Au1 In3 P4 (I-42m, tetragonal) was studied in PBEsol, where its conventional cell volume (Z = 2) equals 387.3 Å³.